Simulation summary

formula & symmetry & system & method & result \\
\hline
NaSrTeI & R3m & on the lattice of NaCaTeI & mTASK & calculated smallest direct gap 4.663 eV \\
C$_8$H$_{12}$BClN$_4$Se$_2$Zn & #2 & - & r2SCAN+rVV10 & electrons per atom (filled shells, Cl 3p) 5.7; band centre from the valence band top (filled shells, Cl 3p) -2.36 eV \\
VTiTlF$_6$ & #15 & - & r2SCAN+U & energy above hull 38 meV/atom; density 4.46 g/cm³; formation energy with spin-orbit coupling -3.025 eV/atom \\
c-BN & - & uniaxial strain ε = +2.4% along [001] & r2SCAN meta-GGA & lowest optical phonon at the zone centre (negative if imaginary) 1009 cm⁻¹ \\
ordered Ta$_{0.5}$Nb$_{0.5}$Te$_2$ & #1 & - & r2SCAN+rVV10 & states at the Fermi level 0.36 per eV per atom \\
Hf3C2N & Immm & - & r2SCAN meta-GGA & plasma energy 5.8 eV; root mean square Fermi speed 0.95 ×10⁶ m/s; states of both spins at Fermi level 0.18 per eV per atom; electron phonon coupling lambda 0.36; transport electron phonon coupling 0.43; phonon energy below which half of the transport coupling lies 26 meV \\
CuNi$_2$Co$_7$ & #156 & - & PBEsol+DMFT & largest lasting moment of a d shell in the paramagnet 0.753 μB; largest instantaneous moment of a d shell 1.605 μB; mass enhancement of the quasiparticles 2.099 \\
ZnCuYLa & #216 & - & PBEsol+SOC & elastic constant C44 32.63 GPa; Poisson's ratio (Hill average) 0.312; longitudinal speed of sound in a polycrystal 3.898 km/s; transverse speed of sound in a polycrystal 2.037 km/s; elastic Debye temperature 239.6 K \\
GaCuRu & #129 & - & r2SCAN meta-GGA & energy of formation -0.11 eV/atom \\
CrW$_3$V$_2$ & #65 & - & r2SCAN meta-GGA & elastic constant (C44) 86.5 GPa; elastic constant (C55) 86.3 GPa; elastic constant (C66) 143 GPa \\
double perovskite RuHoSr$_2$O$_6$ & - & T = 300 K & r2SCAN meta-GGA & frequency below which heat is carried in 100 nm grains (50%) 71 cm-1; frequency below which heat is carried in 100 nm grains (90%) 199 cm-1 \\
MgKCl$_2$F & #123 & - & r2SCAN meta-GGA & nearest neighbours (Mg–F) 1.93 Å; nearest neighbours (Mg–Cl) 2.56 Å; nearest neighbours (K–Cl) 3.20 Å \\